Simulation summary

With r²SCAN+rVV10, we obtain for TlZnInBr₄ (P2₁/m) a volume of the unit cell of 441.1 Å³ and a number of atoms in the cell of 14.
With LDA, we obtain for Al2TeSe (P3m1) a unit cell volume (8 atoms) of 213.7 Å³.
With SevenNet-0 (machine-learned potential), we obtain for AgAl (P6̄m2) a cell volume V of 34.01 Å³, a number of atoms in the cell of 2 and a volume per atom of 17.00 Å³.
Calculations on Mn₃Rh (I4/mmm) with r²SCAN yield a unit cell volume of 225.1 Å³ and a number of atoms in the cell of 16.
Calculations on Hg2STe (P3m1) with GGA-PBEsol yield a volume of the unit cell of 119.8 Å³ and a number of formula units Z of 1.
Calculations on Sc₂RhAl₃ (Cmcm) with r²SCAN yield a cell volume V (Z = 4) of 410.2 Å³ and a volume per atom of 17.09 Å³.
With GGA-PBEsol, we obtain for AlB₃N₂P₂ (P3m1) a unit cell volume (8 atoms) of 79.49 Å³ and a volume per atom of 9.936 Å³.
With CHGNet 0.3.0 (machine-learned potential), we obtain for Li (Fm-3m) a cell volume of 82.50 Å³ and a number of atoms in the cell of 4.